* lithium aluminum cobalt oxide Li2AlCoO4 (space group P2/m): HSE06+BSE EX (lowest bright state) 3.830 eV
* Ba-Mg-Pt-Ga compound BaMgPtGa2 (space group Imm2): DFT-r2SCAN interband contribution to ε2 at 3 eV 9.8, interband contribution to ε2 at 5 eV 5.4
* Ba2Y0.5Tm0.5RuO6 (space group Fm-3m), random substitutional alloy: DFT-r2SCAN mixing energy 0.3 meV/atom, Ω (regular solution model) 0.011 eV per shared site, net spin magnetization excluding the 4f contribution 0.00 μ_B/atom, crystallographic density Dx 6.93 g/cm³, excess volume relative to Vegard's law -0.1 %
* Co-Zn compound Co5Zn (space group C2/m): DFT-r2SCAN elastic tensor component C46 18.7 GPa
* CdAlSbSe (space group I212121), temperature: 300: r²SCAN+rVV10 r2SCAN Boltzmann-transport lattice thermal conductivity κl along the best-conducting direction at room temperature 1.94 W m-1 K-1, isotope-pure κph at room temperature, averaged over directions (BTE, r2SCAN) 1.74 W m-1 K-1, four-phonon (4ph) share of scattering among the phonons responsible for heat transport at room temperature from the Peierls–Boltzmann equation in r2SCAN 26.3 %, phonon MFP at 50% of cumulative κL at room temperature from the Boltzmann transport equation with r2SCAN 98.8 nm, phononic thermal conductivity κph parallel to the crystallographic a axis at room temperature from the BTE at the r2SCAN level 1.54 W m-1 K-1, lattice thermal cond. κ_latt ∥ b (T = 300 K, r2SCAN, Boltzmann eq.) 1.94 W m-1 K-1
* YGaCO (space group R-3m), at the lattice parameters of YAlCO: MACE-MPA-0 (machine-learned potential) (remark: without LO-TO splitting) top zone-centre optical mode 575 1/cm
* Ba2GaGeN (space group P21/m), vacancy on the gallium sublattice (V_Ga): r²SCAN+rVV10 with HSE06 band edges (remark: further charges may be stable) unpaired-spin count for q = +3 0.00, unpaired-spin count for q = +2 1, unpaired-spin count for q = +1 0.00
* Sc2Se (space group P4/nmm), on the lattice of Sc2S: DFT-r2SCAN softest optical mode frequency at q = 0 (negative if unstable) 97.21 1/cm